Computed values

crystal, space group, functional, absorption of a small sphere in water (400 to 700 nm) [μm²/μm³], absorption of a small sphere in water (700 to 1350 nm) [μm²/μm³]
Zr2CuSi2, C2/m, DFT (r2SCAN), 13, 4.9
orthorhombic GeHfNb2, Cmcm, DFT (r2SCAN), 13, 4.1